DFT results

## Zn<sub>2</sub>PI, 2D sheet, bilayer, one layer rotated by 180°, I directly above I
PET-MAD-S 1.6+D3(BJ) (machine-learned potential) results
binding energy of the two layers: 0.310 J/m²

## stannic sulfide, 2D sheet, two monolayers in the same orientation, sulfur above tin
PET-OMAD-S+D3(BJ) (machine-learned potential) results
binding energy of the two layers: 0.470 J/m²

## ordered GaSe<sub>0.5</sub>S<sub>0.5</sub>, 2D sheet, double layer, 180° relative rotation, S facing a hollow of the other layer
PBEsol+D3 results
binding energy of the two layers: 0.365 J/m²

## SnZnSe<sub>2</sub>, 2D sheet, untwisted bilayer, Se facing a hollow of the other layer
PBE+D3 results
binding energy of the two layers: 0.299 J/m²

## BiSbSe<sub>2</sub>Te, 2D sheet, bilayer, 0° twist, Se atop Se
PBEsol+D3(BJ) results
binding energy of the two layers: 0.388 J/m²

## tungsten(IV) sulfide, 2D sheet, bilayer, 0° twist, S atop S
PBE+D3(BJ) results
binding energy of the two layers: 0.355 J/m²

## platinum(IV) selenide, 2D sheet, two monolayers in the same orientation, selenium above platinum
SevenNet-0+D3(BJ) (machine-learned potential) results
binding energy of the two layers: 0.625 J/m²

## MoSTe, sheet, two layers, parallel, Te over a hollow
r²SCAN+D3(BJ) results
binding energy of the two layers: 0.451 J/m²

## MoSeTe, sheet, two layers, parallel, Te over Mo
PBE+D3(BJ) results
binding energy of the two layers: 0.548 J/m²

## InTe, sheet, two layers, turned 180°, Te over a hollow
optB86b-vdW results
remark: doubtful: it includes the strain energy of another functional's geometry
binding energy of the two layers: 0.290 J/m²

## indium sulphide, 2D sheet, bilayer, one layer rotated by 180°, S directly above S
PBE+D3(BJ) results
binding energy of the two layers: 0.204 J/m²

## WSeTe, 2D sheet, 2L, θ = 180°, Te atop Se
PET-MAD-S 1.6+D3(BJ) (machine-learned potential) results
binding energy of the two layers: 0.299 J/m²

## ZrS2, sheet, two layers, parallel, S over S
PET-MAD-S 1.6+D3(BJ) (machine-learned potential) results
binding energy of the two layers: 0.234 J/m²

## WSTe, 2D sheet, two monolayers in the same orientation, sulfur above tungsten
r²SCAN+D3(BJ) results
binding energy of the two layers: 0.455 J/m²

## HfSSe, sheet, two layers, parallel, S over S
PBE+D3(BJ) results
binding energy of the two layers: 0.391 J/m²

## BiSbSeTe<sub>2</sub>, 2D sheet, 2L, θ = 180°, Te atop Se
PBE+D3(BJ) results
binding energy of the two layers: 0.416 J/m²

## MoSe2, sheet, two layers, parallel, Se over Se
rev-vdW-DF2 results
binding energy of the two layers: 0.228 J/m²

## BiSbTe<sub>3</sub>, 2D sheet, bilayer, one layer rotated by 180°, Te directly above Te
PBE+D3(BJ) results
binding energy of the two layers: 0.232 J/m²

## ordered In<sub>0.5</sub>Ga<sub>0.5</sub>Te, 2D sheet, 2L, θ = 180°, Te atop In
rev-vdW-DF2 results
binding energy of the two layers: 0.240 J/m²

## GaSe, sheet, two layers, turned 180°, Se over a hollow
LDA results
binding energy of the two layers: 0.143 J/m²

## titanium(IV) selenide, 2D sheet, bilayer, one layer rotated by 180°, Se directly above Se
PBE+D3(BJ) results
binding energy of the two layers: 0.342 J/m²

## Al2SeS, sheet, two layers, parallel, Se over Al
PBE+D3(BJ) results
binding energy of the two layers: 0.272 J/m²

## dibismuth tritelluride, 2D sheet, 2L, θ = 180°, Te atop Bi
PBE+D3(BJ) results
binding energy of the two layers: 0.415 J/m²

## ordered HfNI<sub>0.5</sub>Br<sub>0.5</sub>, 2D sheet, two monolayers in the same orientation, iodine above bromine
PET-MAD-S 1.6+D3(BJ) (machine-learned potential) results
binding energy of the two layers: 0.236 J/m²